Calculated properties

CoPtCu4Al (Pm, #6) by GGA-PBEsol -> unit-cell volume 171.8 Å³, number of atoms in the cell 14
InAl4P3As2 (I-4m2) by MS1 -> cell volume 451.6 Å³, number of formula units Z 2
MgZn3O4 (P3m1, #156) by PBEsol+D3 -> unit-cell volume 93.50 Å³, number of formula units Z 1, volume per atom 11.69 Å³
Ca2Rh3P (R-3m, #166) by MS0 -> unit cell volume (hexagonal axes, 18 atoms) 302.9 Å³, volume per atom 16.83 Å³
Mo6MnFeAl4 (I4mm, #107) by GGA-PBEsol -> unit-cell volume 341.7 Å³, number of atoms in the cell 24
Cr4Al2SiC (P-6m2, #187) by GGA-PBEsol -> unit cell volume (16 atoms) 187.1 Å³
Au2CdGeSe3Te (Cm, #8) by r2SCAN meta-GGA -> conventional cell volume 435.2 Å³, number of atoms in the cell 16
ZnMnP (P4/nmm, #129) by MACE-MPA-0 (machine-learned potential) -> cell volume V 79.54 Å³, number of formula units Z 2